Calculated properties

Zr2Mo2C3 (zirconium molybdenum carbide) (space group #12) | r2SCAN | Zr 4d projected DOS at the Fermi level (states/eV per Zr atom): 0.39 | Mo 4d projected DOS at the Fermi level (states/eV per Mo atom): 0.84 | C 2p projected DOS at the Fermi level (states/eV per C atom): 0.14
ordered Cd0.125Zn0.875Se (space group #216), point defect V_Zn, 4b lattice site, (x, y, z) = (0.5, 0.5, 0.5), growth limit where this defect forms most easily | r²SCAN with HSE06 band edges | formation energy at the VBM for charge state +2: 1.47 eV | formation energy at the VBM for charge state +1: 2.66 eV | formation energy at the VBM for charge state 0: 2.34 eV | formation energy at the VBM for charge state -1: 2.42 eV | formation energy at the VBM for charge state -2: 3.30 eV
GdCoSi2 (gadolinium cobalt silicide) (space group #63), (001) facet, top layer GdCoSi2, then GdCoSi2 | r2SCAN | specific surface energy: 1.53 J m⁻²
CoCu2Al4 intermetallic (space group #12), (100) facet, film thickness 12.5 Å | r²SCAN+rVV10 | specific surface energy: 1.34 J m⁻²
BaSr2S3 (space group Immm) | r2SCAN | enthalpy of formation: -2.46 eV atom⁻¹
Zr2RhNiCu2In2 (space group #115), neutral point defect V_Zr, 32-atom supercell, elemental reference states | SevenNet-l3i5 (machine-learned potential) | E_form: 1.48 eV
o-Ni4B3 | r2SCAN | Ni 3d projected DOS at the Fermi level (states/eV per Ni atom): 0.47 | B 2p projected DOS at the Fermi level (states/eV per B atom): 0.22
Rb2PO3F (rubidium monofluorophosphate) (space group #62) | r2SCAN | energy above the convex hull: 0.0 meV atom⁻¹ | cohesive energy: 4.64 eV atom⁻¹ | density ρ: 3.52 g/cm³
Mn2PtAuSb2 (manganese platinum gold antimonide) (space group #160) | r2SCAN | bulk elastic modulus: 102 GPa
ZrSi2O6 (space group #15), free carriers (electrons) | HSE06 with spin–orbit coupling (remark: The electrons are so heavy that they may hop rather than move in bands, which the calculation assumes) | thermopower S with 1e+18 carriers/cm³ at 600 K: -816 μV/K | thermopower S with 1e+19 carriers/cm³ at 600 K: -618 μV/K | thermopower S with 1e+20 carriers/cm³ at 600 K: -420 μV/K | thermopower S with 1e+21 carriers/cm³ at 600 K: -219 μV/K
AgCuZrTe3 (silver copper zirconium telluride) (space group #12) | HSE06 with spin–orbit coupling | undoped Seebeck coefficient α at room temperature (scattering rate ∝ DOS): 825 μV/K | undoped Seebeck coefficient α at 600 K (scattering rate ∝ DOS): 384 μV/K | undoped Seebeck coefficient α at 900 K (scattering rate ∝ DOS): 234 μV/K
La5Pd2Ga intermetallic (space group #140) | r2SCAN | reflectivity for light of wavelength 450 nm: 52 % | reflectivity for light of wavelength 550 nm: 62 % | reflectivity for light of wavelength 633 nm: 63 % | reflectivity for light of wavelength 650 nm: 63 %